Simulation summary

monoclinic Sc5S6 (C2/m) by r²SCAN -> interband ε2 (3 eV) 2.0, interband ε2 (5 eV) 7.4
cubic Cs2KSmCl6 (Fm-3m), n-type conduction by r2SCAN+SOC -> highest power factor over relaxation time (300 K) 14 ×10¹⁰ W/(m K² s), highest power factor over relaxation time (600 K) 24 ×10¹⁰ W/(m K² s), highest power factor over relaxation time (900 K) 27 ×10¹⁰ W/(m K² s)
tetragonal Zn3BeS4 (I-42m), substitutional aluminum on the beryllium site, optimal growth conditions for forming the defect by r2SCAN with HSE06 band edges (remark: further charges may be stable) -> formation energy with Fermi level in mid gap -0.10 eV
hexagonal ordered Cs2NaP0.5As0.5 (P-6m2) by HSE (remark: doubtful: it relaxed to a cell whose proportions differ from the given one's by over 8%; without LO-TO splitting) -> highest zone-center phonon 168 cm⁻¹
orthorhombic MgRh5Al6 (Immm) by r²SCAN -> wavelength (dip in reflectance) 420 nm, reflectance (dip in reflectance) 33 %
Li5SbS3I2 (Pnnm) by HSE -> theoretical band gap 3.4 eV
tetragonal Mn2Hg5 (P4/mbm) by r²SCAN -> absorption of a small sphere in water (400 to 700 nm) 12 μm²/μm³, absorption of a small sphere in water (700 to 1350 nm) 3.3 μm²/μm³
monoclinic ZnPSeS2 (C2/m), holes by HSE06+SOC -> Seebeck coefficient at 300 K (doping 1e+18 per cm³) 567 μV/K, Seebeck coefficient at 300 K (doping 1e+19 per cm³) 370 μV/K, Seebeck coefficient at 300 K (doping 1e+20 per cm³) 186 μV/K, Seebeck coefficient at 300 K (doping 1e+21 per cm³) 47 μV/K
trigonal LaIn2Ge2 (P-3m1) by r²SCAN -> colour CIELAB (L*) 78, colour CIELAB (a*) -3, colour CIELAB (b*) 2, colour CIELAB (C*) 3
K3NbO2S2 (Fmm2) by SCAN -> electron effective mass 1.14 electron masses
tetragonal Ca2SnBiN (P4/mmm) by r²SCAN -> absorption of a small sphere in water (400 to 700 nm) 21 μm²/μm³, absorption of a small sphere in water (700 to 1350 nm) 5.9 μm²/μm³
TaNiAl2, (110)-oriented slab, ~8 Å thick, indexed on the ordered crystal's axes by r²SCAN -> work function 4.4 eV
BaTi2F10 (C2/c) by r²SCAN -> volume 14 Å³ per atom
orthorhombic HfCoGe (Pnma) by r²SCAN -> Curie Weiss temperature 297 K
tetragonal Na2BaTa2O7 (I4/mmm) by r2SCAN shifted to the HSE06 gap -> onset of direct absorption at 1 per μm 4.81 eV, theoretical onset above band gap 1.25 eV, onset of direct absorption at 10 per μm 5.00 eV, direct absorption at 589 nm 0.00 per μm, efficiency of an ideal solar cell 0.5 μm thick by direct absorption 0.0 %
orthorhombic Zr2Zn (Cmcm) by r²SCAN -> elastic constant (C11) 130 GPa, elastic constant (C12) 81.6 GPa, elastic constant (C13) 90.1 GPa, elastic constant (C22) 169 GPa, elastic constant (C23) 49.2 GPa, elastic constant (C33) 158 GPa
rhombohedral Tl2HgNpI6 (R3) by r2SCAN+U -> mean Bader charge (Tl) 0.64 e, mean Bader charge (Hg) 0.00 e, mean Bader charge (Np) 1.94 e, mean Bader charge (I) -0.54 e
rhombohedral V3NiS6 (R-3) by r²SCAN -> formation energy -1.0 eV per atom
rhombohedral Na2InBiI6 (R3) by HSE (remark: without LO-TO splitting) -> highest zone-center phonon 131 cm⁻¹
tetragonal ScFe2RuC (P4/mmm) by r²SCAN -> field gradient Vzz (Sc) 0.37 ×10²¹ V/m², field gradient's asymmetry (Sc) 0.00, quadrupole coupling size (Sc) 1.99 MHz, highest NQR line (Sc) 0.427 MHz, field gradient Vzz (Fe) -2.42 ×10²¹ V/m², field gradient's asymmetry (Fe) 0.92
Ca2Zn12Ga5 (R-3m) by r²SCAN -> mean Bader basin volume (Ca) 14.0 Å³, mean Bader basin volume (Zn) 16.5 Å³, mean Bader basin volume (Ga) 17.6 Å³
norsethite barium magnesium carbonate (R-3c), substitutional aluminum on the magnesium site by r2SCAN with HSE06 band edges (remark: further charges may be stable) -> zero phonon line (hole capture at charge 0) 5.08 eV, relaxation energy (hole capture at charge 0) 2.66 eV, mean phonon energy (hole capture at charge 0) 96 meV, classical barrier to nonradiative capture (hole capture at charge 0) 0.55 eV, emission peak if radiative (hole capture at charge 0) 2.42 eV, emission width at 300 K (hole capture at charge 0) 1.22 eV
monoclinic InPO3 (P21) by vdW-DF3-opt2 -> volume 16 Å³ per atom
monoclinic PtAg4 (C2/m) by r²SCAN -> colour CIELAB (L*) 83, colour CIELAB (a*) 1, colour CIELAB (b*) 8, colour CIELAB (C*) 8
rhombohedral Cs2ThW3O12 (R-3m) by HSE -> theoretical least direct gap 3.50 eV, theoretical band gap with spin-orbit coupling 3.17 eV, theoretical least direct gap with spin-orbit coupling 3.17 eV
monoclinic Na2Sb4O7 (C2/c), for T = 300 K by r²SCAN -> lattice thermal conductivity 1.4 W/(m K), isotopically pure lattice thermal conductivity 1.4 W/(m K), lattice thermal conductivity in 100 nm grains 1.2 W/(m K), lattice thermal diffusivity 0.76 mm²/s, isochoric heat capacity 1.84 MJ/(m³ K), heat capacity weighted anharmonic linewidth percent of frequency 4.6
cubic Ti6Au2ON (Fm-3m) by r²SCAN -> log moment slope with log volume 1.50, hydrostatic bulk modulus 185 GPa
KCuPaSe4 (P21/m) by r2SCAN+rVV10 -> electrons per atom (filled shells, K 3p) 6.0, band centre from the Fermi level (filled shells, K 3p) -14.08 eV, electrons per atom (filled shells, Cu 3d) 9.6, band centre from the Fermi level (filled shells, Cu 3d) -2.82 eV, electrons per atom (filled shells, Pa 6d) 2.8, electrons per atom (filled shells, Pa 5f) 1.7
Cu2WS4 (001) on a CaSb2O6 (10-12) substrate by r2SCAN+rVV10 with HSE06 band edges -> valence offset (film less substrate) 1.75 eV, conduction offset (film less substrate) -0.75 eV
Pd2Pt9In (P4/mmm) by r²SCAN -> interband ε2 (3 eV) 11, interband ε2 (5 eV) 4.6
orthorhombic Mg3Zn11 (Immm) by r²SCAN -> colour CIELAB (L*) 91, colour CIELAB (a*) -2, colour CIELAB (b*) -2, colour CIELAB (C*) 3
cubic Na3BiS4 (I-43m) by GGA-PBEsol -> electron effective mass 0.54 electron masses